K2Au2Se3S (Amm2); hybrid DFT (HSE06); conventional cell volume 446.3 Å³; number of formula units Z 2
sodium metagermanate (Cmc21); DFT (PBE); conventional cell volume 350.1 Å³; number of atoms in the cell 24; volume per atom 14.59 Å³
CaPtZn (Pnma); DFT (r2SCAN); conventional cell volume 235.7 Å³; number of formula units Z 4
ZrAuCuZn (F-43m); hybrid DFT (HSE06); conventional cell volume (Z = 4) 263.7 Å³
BaNi2Si2 (C2/m); DFT (PBEsol); conventional cell volume (10 atoms) 190.4 Å³; volume per atom 19.04 Å³
nitrogen(IV) oxide (R-3m); r²SCAN+D4; conventional cell volume (hexagonal axes) 433.8 Å³; number of atoms in the cell 36
lithium orthophosphate (I-42m); GAM; conventional cell volume 160.5 Å³; number of atoms in the cell 16
CuVF6 (R-3); DFT (PBEsol); conventional cell volume (hexagonal axes) 290.4 Å³; number of atoms in the cell 24; volume per atom 12.10 Å³
MgZr6I12 (R-3); r²SCAN+D3; conventional cell volume (hexagonal axes, 57 atoms) 1880 Å³
HfVCSi (R3m); DFT (PBEsol); conventional cell volume (hexagonal axes) 159.3 Å³; number of formula units Z 3
Ta5TiC6 (C2/m); DFT (PBEsol); conventional cell volume 259.4 Å³; number of formula units Z 2
BiSCl (P3m1); HSE06+D3; conventional cell volume 86.20 Å³; number of atoms in the cell 3
In2Ga2AlAs5 (Imm2); GFN1-xTB (tight binding); conventional cell volume 480.6 Å³; number of formula units Z 2; volume per atom 24.03 Å³
MnNb2N3 (Cmcm); DFT (r2SCAN); conventional cell volume 249.6 Å³; number of atoms in the cell 24
FeRuGa (P1); MACE-MPA-0 (machine-learned potential); conventional cell volume (Z = 4) 161.0 Å³
Ba2CeUO6 (I4/m); r²SCAN+U; conventional cell volume (20 atoms) 348.2 Å³